DFT results

SrSi₇P₁₀ in P1, No. 1 by DFT (r2SCAN) -> conduction-band density-of-states effective mass 0.54 mₑ, 300 K effective density of conduction-band states N_C 9.9e+18 cm⁻³, ΔE to next CB 0.31 eV, effective mass of holes 1.3 mₑ, density of states effective mass of holes 2.4 mₑ, effective DOS N_v (T = 300 K) 9.6e+19 cm⁻³
Sc3Zr in Cmmm by DFT-PBEsol -> V/N 22.9 Å³ per atom
Ca2Pt3GaGe4 in P-4m2 by DFT (r2SCAN) -> V/N 18.9 Å³ per atom
Sr2AgO2Cl in R-3m by DFT (r2SCAN) -> energy above the convex hull 0.0 meV atom⁻¹, atomization energy per atom 4.53 eV per atom, volumetric mass density 4.38 g cm⁻³
Ba₂LaNbO₆ in C2/m, No. 12, magnesium-on-lanthanum substitution (Mg_La) by hybrid DFT (HSE06) -> (+3/+2) CTL above the VBM 0.37 eV, (+3/+2) CTL below the CBM 4.21 eV, (+2/-1) CTL above the VBM 1.22 eV, (+2/-1) CTL below the CBM 3.36 eV
K₂Sr₂PuO₆ in C2/m, No. 12 by DFT (r2SCAN) -> electron effective mass along the b axis 12 mₑ, electron effective mass along [100] 14 mₑ
CuAl₃₁As₃₁At (011̄2) surface in R3m, No. 160 by DFT (r2SCAN) -> specific surface energy 0.81 J m⁻²
Sc₆C₂O in C2/m, No. 12 by DFT (r2SCAN) -> number of electrons outside the atoms per formula unit 0.62
Ca5Bi3F in I4/mcm by r2SCAN+rVV10 -> energy above the convex hull 0.0 meV atom⁻¹, atomization energy per atom 3.80 eV per atom, volumetric mass density 5.45 g cm⁻³, SOC-corrected formation energy -1.597 eV per atom
cubic KCl(100) on top of monoclinic SrBi₂O₄(100) by r2SCAN+rVV10 -> ideal work of separation 0.216 J m⁻², shortest film–substrate distance 3.19 Å, potential step due to the interface dipole -0.0565 eV
Sr₂Cu₃O₅ in Cmmm, No. 65, [100] axis strained uniaxially by +0.8% by hybrid DFT (HSE06) -> calculated band gap E_g 0.00 eV
CuGe in P6₃/mmc, No. 194 by DFT (r2SCAN) -> copper 3d density of states at the Fermi energy per eV per copper atom 0.11, germanium 4s density of states at the Fermi energy per eV per germanium atom 0.084, germanium 4p density of states at the Fermi energy per eV per germanium atom 0.39
YRuZn₂ in P2₁/m, No. 11 by DFT (r2SCAN) -> worst-axis ρ_0λ 31.1 ×10⁻¹⁶ Ω m²
hexagonal Al₅C₃N(0001) on top of rhombohedral ZnTiO₃(0001) by r2SCAN+rVV10 -> ideal work of separation 1.11 J m⁻², shortest film–substrate distance 1.98 Å, potential step due to the interface dipole -0.266 eV
RbBi(SCN)₄ in P2₁2₁2, No. 18 by r2SCAN + spin-orbit coupling -> r2SCAN gap with SOC 2.27 eV
scandium(III) sulfate in R3̄c, No. 167 by DFT (r2SCAN) -> energy above the convex hull 0.0 meV atom⁻¹, atomization energy per atom 5.25 eV per atom, volumetric mass density 2.49 g cm⁻³ [experimental value: Sc2(SO4)3 (R-3): density 2.579 g/cm³]
EuTi₂Ir₂ in I4/mmm, No. 139 by PET-OMat-S (machine-learned potential) -> wavenumber of the lowest-lying optical phonon at the Brillouin zone centre (negative if imaginary) 86.53 1/cm
Ag₂HgSiSe₂S₂ in Fmm2, No. 42, n-type carriers by r2SCAN + spin-orbit coupling (remark: The undoped crystal's own electrons and holes change the coefficient by 10 μV/K or more up to 10¹⁸ per cm³ at 600 K and up to 10¹⁹ at 900 K, and the second set's often at heavier doping and lower temperature too. Those values hang on the gap, and on giving electrons and holes the same relaxation time. r2SCAN usually makes a gap too narrow. HSE06 gives these bands a gap of 1.08 eV) -> largest ratio of power factor to scattering time at 300 K with a thermopower of at least 100 μV/K in magnitude 1.5 ×10¹⁰ W/(m K² s), largest ratio of power factor to scattering time at 600 K with a thermopower of at least 100 μV/K in magnitude 4.2 ×10¹⁰ W/(m K² s)
Cs₃BiTe₃ (201) surface in P2₁3, No. 198 by r2SCAN+rVV10 -> specific surface energy 0.26 J m⁻²
LaNiSn₃ in Cmmm, No. 65 by DFT (r2SCAN) -> stiffness matrix element C11 142 GPa, stiffness matrix element C12 48.4 GPa, stiffness matrix element C13 40.8 GPa, stiffness matrix element C22 180 GPa, stiffness matrix element C23 42.3 GPa, stiffness matrix element C33 125 GPa
Ce12Re5C15 in P-62m by DFT (r2SCAN) -> magnetization 0.22 T, Fermi-level spin polarization 70 %
La₂Th₅O₁₃ in R3m, No. 160 by r2SCAN shifted to the HSE06 gap -> absorption threshold for vertical transitions at α = 1 μm⁻¹ 4.67 eV, calculated absorption threshold measured from the band-gap energy 1.02 eV, absorption threshold for vertical transitions at α = 10 μm⁻¹ 6.44 eV, direct absorption coefficient at 589 nm 0.00 per μm, ideal solar cell efficiency η (thickness L = 0.5 μm, direct absorption) 0.0 %
Ag₃ZnAl₄ in Immm, No. 71 by DFT (r2SCAN) -> ε_2 at 0.5 eV excluding the intraband (Drude) term 46, ε_2 at 0.75 eV excluding the intraband (Drude) term 41, ε_2 at 1 eV excluding the intraband (Drude) term 40, ε_2 at 1.25 eV excluding the intraband (Drude) term 46, ε_2 at 1.5 eV excluding the intraband (Drude) term 41, ε_2 at 2 eV excluding the intraband (Drude) term 34
Cu₂NiO₄ in C2/c, No. 15, for T = 300 K by r2SCAN+U -> third- to second-order force ratio F_3/F_2 in percent at classical thermal displacements 16, four-phonon share of heat-carrying phonon scattering in per cent 9, wave-like tunneling share of κ_L in percent 5
luzonite-type InGa₃P₄ by r2SCANh -> calculated band gap E_g 2.14 eV
cubic BN(100) covered by cubic LaS(100) by r2SCAN+rVV10 with HSE06 band edges (remark: this method failed a lab check: a barrier's change between two metals on one substrate) -> n-type Schottky barrier 2.50 eV, p-type Schottky barrier 3.29 eV
MgPd₅Pt₂ in Pbam, No. 55 by DFT (r2SCAN) -> worst-axis ρ_0λ 11.0 ×10⁻¹⁶ Ω m²
SrPd₂S₄ in P2₁/m, No. 11 by r2SCAN shifted to the HSE06 gap -> calculated absorption threshold measured from the band-gap energy 0.33 eV, absorption threshold for vertical transitions at α = 10 μm⁻¹ 2.30 eV, direct absorption coefficient at 589 nm 1.6 per μm, ideal solar cell efficiency η (thickness L = 0.5 μm, direct absorption) 17.8 %
BaMg(SO4)2 in R-3, at 600 K by DFT (r2SCAN) -> lattice contribution to the thermal conductivity 1.5 W/(m·K), lattice thermal conductivity κ_pure of isotopically pure material 1.5 W/(m·K), lattice thermal conductivity at a crystallite size of 100 nm 1.3 W/(m·K), phonon thermal diffusivity D_ph 0.52 mm²/s, ρc_v 2.80 MJ/(m³ K), heat-capacity-weighted relative anharmonic linewidth (% of phonon frequency) 5.2
perovskite yttrium orthoscandate by DFT (r2SCAN) -> temperature coefficient of the valence band edge at 300 K (fixed lattice) 0.26 meV/K, VBM ZPR (fixed lattice) 240 meV, electron–phonon renormalisation of the valence band maximum at 300 K with fixed lattice parameters 279 meV
C₄H₁₀O in P1, No. 1 by HSE06+D3(BJ) -> wavenumber of the lowest-lying optical phonon at the Brillouin zone centre (negative if imaginary) 42.20 1/cm
MnFeGa₂ (112) surface in I4/mmm, No. 139 by DFT (r2SCAN) -> E_vac − E_F 4.57 eV